HSE06 hybrid DFT predicts that LiCa2AgCl6 [R3, rhombohedral] (external pressure of 1.5 GPa) has an absorption edge at α = 10 μm⁻¹ of 6.856 eV, an optical reflectivity at a wavelength of 589 nm of 7.232 %, a refractive index n (λ = 589 nm) of 1.736, an imaginary refractive index (589 nm) of 0.000, a refractive index n (λ = 193 nm) of 2.153 and an imaginary refractive index (193 nm) of 0.065. PBEsol+DMFT gives NdRu2CP [Cmcm, orthorhombic] a maximum PM-phase persistent d-shell moment of 0.090 Bohr magnetons, a maximum instantaneous local moment of a d shell of 1.500 Bohr magnetons and a QP mass enhancement of 1.095.